Computed values

tetragonal CdZnTe2(100) [zincblende (110)] deposited on cubic C(110) by r2SCAN+rVV10 with HSE06 band edges -> CBM of CdZnTe2 relative to C -3.58 eV